r²SCAN and HSE06 gives BiNiGd in No. 216 a highest polar LO phonon frequency of 167 cm^-1.